Simulation summary

## Sr2FeO3Cl in P4/nmm
r2SCAN+U results
root-mean-square displacement of chlorine along the c axis at 298 K: 0.107 Å
root-mean-square displacement of chlorine perpendicular to the c axis at 298 K: 0.097 Å

## ordered Ba₃Sb₁.₅As₀.₅ in P2₁/c, Sb-121 Mossbauer data
r2SCAN+rVV10 results
⟨δ⟩ relative to InSb: 0.91 mm/s

## Hf₃Zr₃CoAs₂ in P-62m
r2SCAN results
electronic density of states at the Fermi level N(EF): 0.67 per eV per atom

## SrRu₂GeAs in I4mm, +1% (001) biaxial strain
PBEsol results
volume per atom: 18.8 Å3/atom